Simulation summary

B20 MnSi, +1% strain applied along the [001] axis by PBEsol => density of states within about 0.2 eV of the Fermi level 0.688 states/eV per atom, spin polarisation near the Fermi level -36.36 %, largest spin moment on one atom 0.944 μB, energy relative to the unstrained cell 1.168 meV/atom, uniaxial stress, positive in tension 3.484 GPa [measured: unstrained MnSi (B20, P213): ordered moment 0.4 μB (for Mn, approximate, low-temperature helical phase)]
BaIrPdGe2 in I-4m2 by r2SCAN => states at the Fermi level 0.48 per eV per atom
InMg2AgTe4 in I-42m, tetragonal by HSE06 + spin-orbit coupling => undoped conductivity over relaxation time (900 K) 5.9e-05 ×10¹⁸ per Ω m s
(C6H10N2)Cl2 in P-1 by r2SCAN+rVV10 => electron density of states mass 4.6 m_e, effective density of conduction states at 300 K 2.5e+20 per cm³, distance to the next conduction band 0.17 eV, hole mass 2.1 m_e, hole density of states mass 3.0 m_e, effective density of valence states at 300 K 1.3e+20 per cm³
Ti3Si in Cmcm, orthorhombic by r2SCAN => log moment slope with log volume 2.82, hydrostatic bulk modulus 137 GPa
RuCo2Sc8 in C2/m, monoclinic by r2SCAN => electrons per atom (filled shells, Sc 3d) 1.9, band centre from the Fermi level (filled shells, Sc 3d) -1.61 eV, electrons per atom (filled shells, Co 3d) 8.0, band centre from the Fermi level (filled shells, Co 3d) -1.89 eV, electrons per atom (filled shells, Ru 4d) 7.6, band centre from the Fermi level (filled shells, Ru 4d) -2.13 eV
AgSbF6(100) on a BaSnO3(100) substrate by r2SCAN+rVV10 with HSE06 band edges => valence offset (film less substrate) -0.137 eV, conduction offset (film less substrate) 0.614 eV
GaAgPtPd in I4/mmm, tetragonal, biaxial ε_∥ = +2%, (001) plane by HISS => lowest optical phonon at the zone centre (negative if imaginary) 79.85 cm⁻¹
RuGaAl in P4/nmm by r2SCAN => density 7.91 g/cm³, energy above competing phases 63 meV/atom, cohesive energy 4.80 eV/atom, states at Fermi level 0.07 per eV per atom
C3H12BN in R3m, rhombohedral by r2SCAN+rVV10 => calculated band gap 6.99 eV
spodiosite-type CrCa2O4Cl by r2SCAN+U => highest phonon frequency 931 cm-1, highest longitudinal phonon frequency at gamma 918 cm-1, mean phonon frequency 331 cm-1, Debye temperature of the mean phonon frequency 636 K, widest phonon gap 257 cm-1, zero point energy 61.6 meV/atom
Fe3PdN in Pm-3m, Fe 2p core level, reference: LaFePO, in space group 129 by r2SCAN => binding energy from the Fermi level 707.32 eV, binding energy shift 0.52 eV, initial state part of the shift 0.83 eV, screening part of the shift -0.31 eV
a-Zr0.95Sr0.05O1.95 by r2SCAN+rVV10 (remark: a learned potential made the glass) => density 5.50 g/cm³
TlIn2NpCl6 in C2/m by r2SCAN+U => energy above hull 65 meV/atom, density 4.22 g/cm³
NiLi2Na2F6 in P-31m, trigonal by HSE06 => calculated band gap 6.60 eV
VLa3CaO8 in Cmcm, orthorhombic by r2SCAN shifted to the HSE06 gap => refractive index at long wavelengths 1.98, electronic permittivity 3.92, refractive index at 589 nm 2.02, birefringence at long wavelengths 0.038, birefringence at 589 nm 0.041, Abbe number 32
NaCl(110) on top of YFeO3(001) by r2SCAN+rVV10 => work of separation 1.10 J/m², shortest distance across 2.34 Å, interface dipole -0.362 eV
NiCoFe6 in R-3m, rhombohedral by r2SCAN => net magnetic moment 2.38 μB per atom
BaAu in P63/mmc, on the lattice of BaIr by r2SCAN => mean distance to the nearest neighbour 2.878 Å, mean distance from the Au site to its 2 nearest neighbours 2.427 Å
In2S5 in Cc by r2SCAN + spin-orbit coupling => undoped conductivity over relaxation time (900 K) 0.0011 ×10¹⁸ per Ω m s
cubic perovskite BaNbO3 in Pm-3m by r2SCAN => shear modulus 99.2 GPa, Young's modulus 253 GPa, Poisson ratio 0.27, density 6.70 g/cm³, hydrostatic bulk modulus 185 GPa, universal anisotropy index 0.13
Ni4ZrHf2Sb4 in I-42m, tetragonal by r2SCAN => gap slope with pressure 1.3 meV/GPa, calculated gap slope with log volume -0.16 eV, calculated least direct gap slope with log volume -0.50 eV, hydrostatic bulk modulus 120 GPa
Y2Ca2O4IBr in P4mm, tetragonal by PBEsol => calculated band gap 2.71 eV
HfSe in P-6m2 by r2SCAN+rVV10 => density 11.18 g/cm³, energy above competing phases -70 meV/atom, cohesive energy 6.07 eV/atom, states at Fermi level 0.06 per eV per atom
YSc3O6 in Ia-3, (110) surface, ending in O over ScO, O and 2 Y, from the bulk band edges by r2SCAN => surface ionization energy 5.21 eV
Ir3LaRa4O12 in C2/m, monoclinic by HSE06 => sizes of the largest moments within atomic spheres (Ir) 0.61 μB, sizes of the largest moments within atomic spheres (O) 0.12 μB
AgGeSbO5 in C2/c, monoclinic, point defect N_O, crystallographic site 8f, atomic coordinates (0.11, 0.2, 0.62) by HSE06 => transition level above valence band (0/-1) 1.35 eV, transition level below conduction band (0/-1) 0.76 eV
Y2ScN3 in P-3m1, Zr on Sc's site by HSE06 (remark: further charges may be stable) => transition level above valence band (+1/0) 0.99 eV, transition level below conduction band (+1/0) 0.00 eV
CuIrHf2 in Fm-3m, cubic, in the Hf2FeCu lattice by PET-OMat-S (machine-learned potential) => lowest optical phonon at the zone centre (negative if imaginary) 89.37 cm⁻¹
Ni2Fe in Pnma, orthorhombic by PBEsol+DMFT => largest lasting moment of a d shell in the paramagnet 2.307 μB, largest instantaneous moment of a d shell 2.618 μB
TlIO3 in R3m by r2SCAN (remark: signs depend on the cell's orientation) => Pockels coefficient (r33) 4.61 pm/V, Pockels coefficient (r51) -2.88 pm/V, Pockels coefficient (r22) -0.65 pm/V, Pockels coefficient (r13) 0.65 pm/V
Y2Rh3Ge in R-3m, wavelength: 1240, thickness: 10 by r2SCAN => least plasma energy over polarisations 3.47 eV, ratio of the second-greatest to the greatest of the three principal plasma energies 0.61, reflectance at 1240 nm 61 %, plasmonic quality −ε1/ε2 at 1240 nm 0.00, lightness L* 81, redness a* 0.00